Calculated properties

Q: What does GGA-PBE give for BaB₂Se₄ in Cccm?
A: The ΔH_f is -0.72 eV atom⁻¹.

Q: What does r²SCAN give for CaPd₅P (calcium palladium phosphide) in P4/mmm?
A: The ΔH_f is -0.62 eV atom⁻¹.

Task: estimate the GGA-PBEsol result for AlIn3 in Pm-3m.
Answer: ΔH_f 0.11 eV atom⁻¹

Task: estimate the r²SCAN result for LiNiMnO4 in Imma.
Answer: ΔH_f -1.81 eV atom⁻¹

Q: What does r2SCAN+rVV10 give for aluminum arsenite (AlAsO₃) in R-3?
A: The ΔH_f is -2.34 eV atom⁻¹.

Q: What does r2SCAN+rVV10 give for Zn₃PoBr₄ in P1?
A: The ΔH_f is -0.79 eV atom⁻¹.

Task: estimate the r²SCAN result for intermetallic Mg₂HgIn in I4/mmm.
Answer: ΔH_f -0.16 eV atom⁻¹

Q: What does r²SCAN give for ZrNbN2 in P-6m2 (remark: doubtful: it includes the strain energy of another functional's geometry)?
A: The ΔH_f is -1.57 eV atom⁻¹.